Task: estimate the PBEsol+D3 result for In₂SeS (R3m, rhombohedral).
Answer: lowest optical phonon at the zone centre (negative if imaginary) 42.36 cm⁻¹

Task: estimate the r2SCAN+U shifted to the HSE06 gap result for RbBa₂VF₈ (P2/m, monoclinic).
Answer: refractive index at long wavelengths 1.49, electronic permittivity 2.23, refractive index at 589 nm 1.50, birefringence at long wavelengths 0.035, birefringence at 589 nm 0.036 and Abbe number 82

Task: estimate the GGA-PBEsol result for NbAu2 (Cmcm).
Answer: bulk modulus 199 GPa

Q: What does r2SCAN+rVV10 give for Ti4InO2S (P-6m2) (remark: doubtful: the average over energy may be far from the value at the Fermi level itself, and can even change the other way)?
A: The density of states within about 0.2 eV of the Fermi level is 0.640 states/eV per atom.